r²SCAN run on tetragonal SrAg2Si2 (strontium silver silicide) (I4/mmm, no. 139) finished: colour CIELAB (L*) = 67, colour CIELAB (a*) = -5, colour CIELAB (b*) = -4, colour CIELAB (C*) = 6
r²SCAN run on rhombohedral CaSc2MgZn4 intermetallic (R-3m, no. 166) finished: colour CIELAB (L*) = 77, colour CIELAB (a*) = -1, colour CIELAB (b*) = 1, colour CIELAB (C*) = 2
r²SCAN run on monoclinic Tc3NiP4 (technetium nickel phosphide) (Pm, no. 6) finished: colour CIELAB (L*) = 75, colour CIELAB (a*) = -1, colour CIELAB (b*) = 3, colour CIELAB (C*) = 3
r²SCAN run on tetragonal Y2ScMg3 intermetallic (P4/mmm, no. 123) finished: colour CIELAB (L*) = 78, colour CIELAB (a*) = 1, colour CIELAB (b*) = -2, colour CIELAB (C*) = 2
r²SCAN run on Ba2Pd2Pt (Immm) finished: colour CIELAB (L*) = 72, colour CIELAB (a*) = 1, colour CIELAB (b*) = -3, colour CIELAB (C*) = 3
r²SCAN run on hexagonal LaGaAl intermetallic (P-6m2, no. 187) finished: colour CIELAB (L*) = 73, colour CIELAB (a*) = 1, colour CIELAB (b*) = -3, colour CIELAB (C*) = 4
r²SCAN run on monoclinic Ca2ZnGe (calcium zinc germanide) (P21/m, no. 11) finished: colour CIELAB (L*) = 79, colour CIELAB (a*) = 1, colour CIELAB (b*) = 5, colour CIELAB (C*) = 5
r²SCAN run on tetragonal SrNbO3 finished: colour CIELAB (L*) = 60, colour CIELAB (a*) = 50, colour CIELAB (b*) = 66, colour CIELAB (C*) = 83
r²SCAN run on orthorhombic Sr2Rh5Sn4 intermetallic (Fmmm, no. 69) finished: colour CIELAB (L*) = 76, colour CIELAB (a*) = 2, colour CIELAB (b*) = 7, colour CIELAB (C*) = 7
r2SCAN+rVV10 run on La4BiPTe2 (P2/m) finished: colour CIELAB (L*) = 61, colour CIELAB (a*) = 0.00, colour CIELAB (b*) = -5, colour CIELAB (C*) = 5
r²SCAN run on hexagonal CaNi6As4 (calcium nickel arsenide) (P-6m2, no. 187) finished: colour CIELAB (L*) = 73, colour CIELAB (a*) = -1, colour CIELAB (b*) = 4, colour CIELAB (C*) = 4
r²SCAN run on trigonal Zr8Ge2C3N3 (P-3m1, no. 164) finished: colour CIELAB (L*) = 81, colour CIELAB (a*) = -3, colour CIELAB (b*) = 8, colour CIELAB (C*) = 9
r²SCAN run on MgPt2Zn2 (C2/m) finished: colour CIELAB (L*) = 79, colour CIELAB (a*) = 4, colour CIELAB (b*) = 6, colour CIELAB (C*) = 8
r²SCAN run on tetragonal NbPd6Bi intermetallic (P4/mmm, no. 123) finished: colour CIELAB (L*) = 82, colour CIELAB (a*) = -1, colour CIELAB (b*) = 3, colour CIELAB (C*) = 3
r²SCAN run on tetragonal VCr2B2 (vanadium chromium boride) (P4/mbm, no. 127) finished: colour CIELAB (L*) = 79, colour CIELAB (a*) = 2, colour CIELAB (b*) = 1, colour CIELAB (C*) = 2
r²SCAN run on AuCu3-type UIr3 finished: colour CIELAB (L*) = 79, colour CIELAB (a*) = -6, colour CIELAB (b*) = 3, colour CIELAB (C*) = 6
r²SCAN run on monoclinic ordered NiGe0.5Si0.5 (P21/m, no. 11) finished: colour CIELAB (L*) = 78, colour CIELAB (a*) = -1, colour CIELAB (b*) = 5, colour CIELAB (C*) = 5
r²SCAN run on WPd12Zn3 (P4/mmm) finished: colour CIELAB (L*) = 82, colour CIELAB (a*) = 5, colour CIELAB (b*) = 2, colour CIELAB (C*) = 5
r²SCAN run on tetragonal YNiGa6 intermetallic (P4/mmm, no. 123) finished: colour CIELAB (L*) = 82, colour CIELAB (a*) = -2, colour CIELAB (b*) = 1, colour CIELAB (C*) = 2
r²SCAN run on tetragonal BaMg2GeSi (I4mm, no. 107) finished: colour CIELAB (L*) = 74, colour CIELAB (a*) = 1, colour CIELAB (b*) = -1, colour CIELAB (C*) = 2
r²SCAN run on YMgPt6 (P4/mmm) finished: colour CIELAB (L*) = 80, colour CIELAB (a*) = -4, colour CIELAB (b*) = -8, colour CIELAB (C*) = 9
r²SCAN run on tetragonal YTaAl intermetallic (P4/nmm, no. 129) finished: colour CIELAB (L*) = 76, colour CIELAB (a*) = -1, colour CIELAB (b*) = 7, colour CIELAB (C*) = 7
r²SCAN run on tetragonal KAu4Sn2 intermetallic (I-4c2, no. 120) finished: colour CIELAB (L*) = 76, colour CIELAB (a*) = 2, colour CIELAB (b*) = -5, colour CIELAB (C*) = 5
r²SCAN run on orthorhombic ZrPTe (Immm, no. 71) finished: colour CIELAB (L*) = 69, colour CIELAB (a*) = 2, colour CIELAB (b*) = -1, colour CIELAB (C*) = 3
r²SCAN run on tetragonal V5CrAl2 intermetallic (I4/mmm, no. 139) finished: colour CIELAB (L*) = 82, colour CIELAB (a*) = 3, colour CIELAB (b*) = 2, colour CIELAB (C*) = 3
r2SCAN+rVV10 run on NbVCTe2 (P3m1) finished: colour CIELAB (L*) = 73, colour CIELAB (a*) = 3, colour CIELAB (b*) = -5, colour CIELAB (C*) = 6
r²SCAN run on Dy4RhIn (F-43m) finished: colour CIELAB (L*) = 76, colour CIELAB (a*) = -2, colour CIELAB (b*) = -6, colour CIELAB (C*) = 7
r²SCAN run on tetragonal PaPd6In intermetallic (P4/mmm, no. 123) finished: colour CIELAB (L*) = 81, colour CIELAB (a*) = -1, colour CIELAB (b*) = 2, colour CIELAB (C*) = 2
r²SCAN run on monoclinic Pr2Mo2C3 (praseodymium molybdenum carbide) (P21/c, no. 14) finished: colour CIELAB (L*) = 73, colour CIELAB (a*) = 0.00, colour CIELAB (b*) = 2, colour CIELAB (C*) = 2
r²SCAN run on tetragonal LaAu4In2 intermetallic (I4/mmm, no. 139) finished: colour CIELAB (L*) = 85, colour CIELAB (a*) = 0.00, colour CIELAB (b*) = 3, colour CIELAB (C*) = 3
r²SCAN run on tetragonal Tb2CdGe2 (terbium cadmium germanide) (P4/mbm, no. 127) finished: colour CIELAB (L*) = 76, colour CIELAB (a*) = -2, colour CIELAB (b*) = 0.00, colour CIELAB (C*) = 2
r²SCAN run on monoclinic Ca2ScHfP4 (calcium scandium hafnium phosphide) (P2/m, no. 10) finished: colour CIELAB (L*) = 67, colour CIELAB (a*) = -3, colour CIELAB (b*) = 4, colour CIELAB (C*) = 5